Simulation summary

DFT-PBEsol gives SrCu3Ge2 in C2/m a conventional cell volume of 413.6 Å³ and a number of formula units Z of 4.